- CsAl(SO4)2 [P-3m1]: r²SCAN (remark: has imaginary modes) most imaginary phonon frequency -135 cm-1, highest phonon frequency 1308 cm-1
- monoclinic Ag2CO3 [C2/c, no. 15]: r²SCAN (remark: has imaginary modes) most imaginary phonon frequency -27 cm-1, highest phonon frequency 1512 cm-1, highest longitudinal phonon frequency at gamma 1512 cm-1